PdGe2 in Pnnm by DFT (PBEsol) → calculated band gap 0.0 eV
silicon aluminum germanium oxide glass (Al/(Si+Al+Ge) = 0.3, Ge/(Si+Al+Ge) = 0.09) by r²SCAN+rVV10 (remark: a learned potential made the glass; this method failed its lab check; its conductivities tend to be low) → Allen-Feldman thermal conductivity at 300 K 0.879 W/(m K), thermal diffusivity at 300 K 0.485 mm²/s